Simulation summary

r²SCAN+rVV10 run on CoSc7Br12 (space group R-3), neutral Br vacancy, site 18f at 0.02 0.59 0.66, Br-rich finished: defect formation energy = 3.73 eV
r²SCAN run on Al4GeC4 (space group P63mc, No. 186), V_{Al}⁰, Al-rich conditions finished: defect formation energy = 3.59 eV
GGA-PBEsol run on Zr4TaN4 (space group I4/m, No. 87), V_{Ta}⁰, 36-atom host supercell, chemical potentials taken from the elemental phases finished: defect formation energy = 2.76 eV
r²SCAN+rVV10 run on Pb7SnTe8 (space group Fm-3m, No. 225), V_{Te}⁰, in the tellurium-rich limit, 24e position at fractional coordinates 0.25, 0, 0 finished: defect formation energy = 2.34 eV
r²SCAN run on CeIrAlH2 (space group P63/mmc, No. 194), Ce_{Al}⁰, 30-atom host supercell, chemical potentials taken from the elemental phases (remark: doubtful: it includes the strain energy of another functional's geometry) finished: defect formation energy = 1.89 eV
r²SCAN+rVV10 run on LaNiO6At (space group P312, No. 149), H_{i}⁰, 27-atom host supercell, chemical potentials taken from the elemental phases finished: defect formation energy = 2.20 eV
r²SCAN run on ScNiC2 (space group P4/nmm), neutral C vacancy, C-rich finished: defect formation energy = 1.12 eV
vdW-DF3-opt2 run on BaSr2Ca4 (space group P3m1), neutral Sr-on-Ba antisite, 28-atom cell, from the pure elements (remark: doubtful: it includes the strain energy of another functional's geometry) finished: defect formation energy = -0.02 eV
BEEF-vdW run on Ca2IrCuN (space group P4/mmm), neutral Cu vacancy, 30-atom cell, from the pure elements (remark: doubtful: it includes the strain energy of another functional's geometry) finished: defect formation energy = 0.23 eV
HSE run on CaIr2Sn2 (space group P4/nmm, No. 129), Sn_{Ir}⁰ (5-fold site), 30-atom host supercell, chemical potentials taken from the elemental phases (remark: doubtful: it includes the strain energy of another functional's geometry) finished: defect formation energy = 1.38 eV
r²SCAN run on MgSnI4 (space group Imma, No. 74), V_{Sn}⁰, Sn-rich conditions finished: defect formation energy = 1.93 eV
r²SCAN+rVV10 run on Ru2NiAgAl6 (space group Amm2, No. 38), Ni_{Ru}⁰ (next to 9 Al, 1 Ni and 4 Ru), 30-atom host supercell, chemical potentials taken from the elemental phases finished: defect formation energy = 1.25 eV
MACE-MPA-0 (machine-learned potential) run on CaScCuSe3 (space group P21/m), neutral Sc vacancy, 24-atom cell, from the pure elements finished: defect formation energy = 5.18 eV
SCAN run on YbAl3B4O12 (space group R32, No. 155), V_{Al}⁰, 40-atom host supercell, chemical potentials taken from the elemental phases (remark: doubtful: it includes the strain energy of another functional's geometry) finished: defect formation energy = 14.35 eV
r²SCAN run on Ge3Si13 (space group P1), neutral Si vacancy, site 1a at 0.88 0.79 0.98, Si-rich finished: defect formation energy = 3.59 eV
MACE-MPA-0 (machine-learned potential) run on Fe13Ga9 (space group C2/m, No. 12), H_{i}⁰, iron-rich, 44 atoms/cell finished: defect formation energy = 0.42 eV